First-principles data

MoSSe3W (P21/m, no. 11), at 1 GPa; GFN1-xTB (tight binding) (remark: doubtful: it relaxed to a cell whose proportions differ from the given one's by over 8%); mean electron mass: 0.75 m_e
SC16 GaAs (Pa-3), -3% uniaxial strain along [111]; HSE06; energy relative to the unstrained cell: 7.775 meV/atom; uniaxial stress, positive in tension: -3.906 GPa
As2BaO8V (C2/m, no. 12); r2SCAN+U; bulk modulus: 59 GPa
CuHgSe2 (I-42d); r2SCAN; volume: 24.3 Å³/atom
IrLaNiPSn (P4/nmm, no. 129); r2SCAN; reflectance (450 nm): 44 %; reflectance (550 nm): 52 %; reflectance (633 nm): 54 %; reflectance (650 nm): 54 %
CaRe2O8 (P213); r2SCAN (remark: without LO-TO splitting); top optical phonon: 1037 cm-1
FeGa2SSe3 (P1, no. 1); r2SCAN; Curie Weiss temperature: -25 K
IrLa2Sn3 (Cm, no. 8); r2SCAN; electrons per atom (filled shells, Sn 5s): 1.4; band centre from the Fermi level (filled shells, Sn 5s): -7.47 eV; electrons per atom (filled shells, Sn 5p): 2.6; band centre from the Fermi level (filled shells, Sn 5p): -2.69 eV
Al3C3Sc2W4 i-MAX phase (C2/c, no. 15); r2SCAN; nearest neighbours (W–C): 2.06 Å; nearest neighbours (Sc–C): 2.34 Å; nearest neighbours (Al–Al): 2.69 Å
Na3LaO3 (Pm-3m); PBEsol; lowest optical phonon at the zone centre (negative if imaginary): 126.2 cm⁻¹; mean lattice thermal conductivity at 300 K: 6.342 W/(m K); mean lattice thermal conductivity at 300 K with a single isotope of each element: 6.345 W/(m K)
double perovskite strontium aluminum niobate, Si substitutional on Al (Si_{Al}), in the growth that favours it most; r2SCAN with HSE06 band edges (remark: further charges may be stable); formation energy with Fermi level at valence band top (charge +1): -2.72 eV; formation energy with Fermi level at valence band top (charge 0): 1.22 eV
Gd2BiO2 (I4/mmm), +1% biaxial strain in the (001) plane; PBEsol; net moment: 2.79 μB/atom